formula  space group  case  method  remark  result
Na₆SeS₅  P321, No. 150  -  the study of doping limits (r2SCAN+rVV10, against HSE06's band edges)  -  p-type pinning energy relative to the VBM -0.55 eV
NiPd2Pt  P4mm  -  r²SCAN  -  formation energy per atom -0.07 eV atom⁻¹
LiP  P21/c  -  r²SCAN  -  net spin moment 0.00 Bohr magnetons per atom
Ba₁.₈₇₅Sr₁.₁₂₅GeO  Pnma, No. 62  chemically disordered alloy  r2SCAN+rVV10  -  E_mix 18.2 meV atom⁻¹; mixing enthalpy interaction parameter 0.130 eV per shared site; crystal density 5.16 g cm⁻³; relative volume of mixing ΔV_mix/V_Vegard 0.4 %
Zr2Ti3Al  P-62c  neutral Ti interstitial, 36-atom cell  r²SCAN  -  density of states within about 0.4 eV of the Fermi energy 1.029 states/eV per atom
InSb  P4/nmm, No. 129  -  LDA  -  density of states within about 0.4 eV of the Fermi energy 0.346 states/eV per atom
SrMg₅Si₂  Immm, No. 71  -  r2SCAN+rVV10  -  rigidity modulus 39 GPa; Young modulus 91 GPa
ZrCuGeAs  P4/nmm  (100) surface, 5.5 Å film  r2SCAN+SOC  doubtful: it includes the strain energy of another functional's geometry  surface energy per unit area 1.69 J/m^2
Na₃Gd(CO₃)₃  Ama2, No. 40  -  r2SCAN and HSE06  -  frequency of the most intense IR-active phonon 1473 cm⁻¹; infrared intensity IIR of the strongest IR-active phonon 2800 km/mol; total infrared intensity 10462 km/mol; maximum polar LO phonon wavenumber 1607 cm⁻¹
chalcopyrite MgSiP₂  -  (001) surface, outermost layer a half-occupied layer of P, subsurface MgSi, from the bulk band edges  HSE06  -  E_vac − E_CBM 4.15 eV
Sn₂Ge₃SeTe₄  R3m, No. 160  -1.6% biaxial strain in the (11-20) plane  revPBE0+SOC  -  calculated band gap 0.68 eV
BaPd4SbAs2  P4/mmm  -  r²SCAN  -  free-carrier plasma frequency 4.46 eV; rms Fermi velocity ⟨v_F²⟩^(1/2) 5.83 ×10⁵ m/s; λ × ρ0 14.9 ×10⁻¹⁶ Ω m²; minimum plasma frequency 3.73 eV; ωp,max 4.78 eV; product of bulk resistivity and mean free path (ρ0λ) along the optimal axis 12.8 ×10⁻¹⁶ Ω m²